Computed values

r2SCAN+U+rVV10 predicts that MnIF in P21/c has an energy above hull of 53 meV/atom, a density of 4.66 g/cm³ and a formation energy with spin-orbit coupling of -1.834 eV/atom. r2SCAN+rVV10 gives monoclinic Tm2DyTl3Se6 in C2/m, #12 (remark: 4f levels left out) an energy above hull of 0.0 meV/atom, a density of 7.87 g/cm³ and a formation energy with spin-orbit coupling of -1.567 eV/atom. r2SCAN meta-GGA gives monoclinic BiPbF7 in P2_1, #4 an energy above hull of 0.0 meV/atom, a cohesive energy of 3.57 eV/atom, a density of 6.16 g/cm³ and a formation energy with spin-orbit coupling of -2.214 eV/atom. r2SCAN+U predicts that V4O7F5 in P1 has an energy above hull of 7 meV/atom and a density of 3.40 g/cm³. r2SCAN+U+rVV10 predicts that monoclinic CrInBr6 in C2, #5 has an energy above hull of 7 meV/atom and a density of 4.64 g/cm³. r2SCAN meta-GGA predicts that tetragonal CuLu2O4 in I4/mmm, #139 has an energy above hull of 78 meV/atom, a cohesive energy of 6.32 eV/atom and a density of 9.67 g/cm³. r2SCAN+U predicts that tetragonal InGeMoO6 in P4_2nm, #102 has an energy above hull of 43 meV/atom and a density of 6.35 g/cm³. r2SCAN+rVV10 gives MoP2O8 in P21212 an energy above hull of 0.0 meV/atom, a cohesive energy of 5.48 eV/atom and a density of 3.49 g/cm³. r2SCAN+U gives trigonal VMgSrF6 in P-31c, #163 an energy above hull of 29 meV/atom and a density of 3.59 g/cm³. As measured, BiRhS (P213) has a density of 9.88 g/cm³ (pyrite-type derivative, 298 K, X-ray density). r2SCAN meta-GGA predicts that BiRhS in P213 has an energy above hull of 0.0 meV/atom, a cohesive energy of 4.05 eV/atom, a density of 9.67 g/cm³ and a formation energy with spin-orbit coupling of -0.458 eV/atom. r2SCAN+rVV10 predicts that triclinic C6H18FeHgN4S5Sb2 in P-1, #2 has an energy above hull of 98 meV/atom, a cohesive energy of 3.84 eV/atom, a density of 3.12 g/cm³ and a formation energy with spin-orbit coupling of -0.217 eV/atom. r2SCAN+U predicts that triclinic MoInMg2O6 in P1, #1 has an energy above hull of 52 meV/atom and a density of 5.31 g/cm³. r2SCAN+rVV10 gives monoclinic C8H14O10 in P2_1/c, #14 an energy above hull of 86 meV/atom, a cohesive energy of 4.65 eV/atom and a density of 1.69 g/cm³. r2SCAN+U gives CaMg30TiO32 in P4/mmm an energy above hull of 32 meV/atom and a density of 3.63 g/cm³. r2SCAN+rVV10 predicts that monoclinic K6OBr2Cl2 in C2/m, #12 has an energy above hull of 42 meV/atom, a cohesive energy of 3.11 eV/atom and a density of 2.21 g/cm³. Experiment gives NpCl4 (I41/amd) a density of 4.92 g/cm³. Experiment gives NpCl4 (tetragonal, I41/amd) a formation enthalpy of -992 kJ/mol, or -2.06 eV/atom (298 K). r2SCAN+rVV10 gives NpCl4 in C2/m an energy above hull of 9 meV/atom, a cohesive energy of 4.21 eV/atom, a density of 4.71 g/cm³ and a formation energy with spin-orbit coupling of -2.171 eV/atom. r2SCAN+rVV10 gives rhombohedral AgLaTeS in R-3m, #166 an energy above hull of 14 meV/atom, a cohesive energy of 4.73 eV/atom, a density of 6.09 g/cm³ and a formation energy with spin-orbit coupling of -1.477 eV/atom. r2SCAN meta-GGA gives hexagonal RuLiRbO4 in P6_3, #173 an energy above hull of 54 meV/atom, a cohesive energy of 4.35 eV/atom and a density of 3.48 g/cm³. r2SCAN+rVV10 predicts that rhombohedral Bi2Ca3Te6 in R-3m, #166 has an energy above hull of 15 meV/atom, a cohesive energy of 3.59 eV/atom, a density of 5.88 g/cm³ and a formation energy with spin-orbit coupling of -1.114 eV/atom. r2SCAN meta-GGA predicts that Na3ThF7 in Cm has an energy above hull of 59 meV/atom, a cohesive energy of 5.01 eV/atom, a density of 4.20 g/cm³ and a formation energy with spin-orbit coupling of -3.617 eV/atom. r2SCAN meta-GGA gives orthorhombic UPaCsO6 in Imma, #74 an energy above hull of 7 meV/atom, a cohesive energy of 6.63 eV/atom, a density of 6.45 g/cm³ and a formation energy with spin-orbit coupling of -3.387 eV/atom. r2SCAN+rVV10 predicts that monoclinic CuK3P2S7 in P2_1/c, #14 has an energy above hull of 0.0 meV/atom, a cohesive energy of 3.63 eV/atom and a density of 2.43 g/cm³. r2SCAN+rVV10 gives cubic Fr2NaCmCl6 in Fm-3m, #225 an energy above hull of 0.0 meV/atom, a density of 4.89 g/cm³, a net moment of 7 μB per formula unit and a formation energy with spin-orbit coupling of -2.447 eV/atom. r2SCAN meta-GGA predicts that trigonal NbLiRbF6 in P-31c, #163 has an energy above hull of 43 meV/atom, a cohesive energy of 4.80 eV/atom and a density of 3.27 g/cm³. r2SCAN meta-GGA predicts that monoclinic MgGd2Na2Si4O12F2 in P2_1/c, #14 has an energy above hull of 0.0 meV/atom, a cohesive energy of 6.14 eV/atom and a density of 4.34 g/cm³. r2SCAN+rVV10 gives C8H6Br2HgN4 in P21/c an energy above hull of 273 meV/atom, a cohesive energy of 4.71 eV/atom, a density of 3.20 g/cm³ and a formation energy with spin-orbit coupling of -0.012 eV/atom. r2SCAN meta-GGA gives triclinic ScSeS in P-1, #2 an energy above hull of 67 meV/atom, a cohesive energy of 4.87 eV/atom and a density of 4.02 g/cm³. r2SCAN+U predicts that Sc2TiVO6 in R3 has an energy above hull of 31 meV/atom and a density of 4.28 g/cm³. r2SCAN+U gives monoclinic Pu2CaB10O19 in C2, #5 an energy above hull of 0.0 meV/atom and a density of 4.82 g/cm³. r2SCAN+rVV10 gives monoclinic BiAgKCl5 in C2/c, #15 an energy above hull of 54 meV/atom, a cohesive energy of 2.99 eV/atom, a density of 3.75 g/cm³ and a formation energy with spin-orbit coupling of -1.284 eV/atom. r2SCAN meta-GGA gives monoclinic Ti4Sr2O9F2 in C2/m, #12 an energy above hull of 2 meV/atom, a cohesive energy of 6.44 eV/atom and a density of 4.36 g/cm³. r2SCAN+U predicts that monoclinic Cr2InNa3O6 in C2/m, #12 has an energy above hull of 32 meV/atom and a density of 4.85 g/cm³.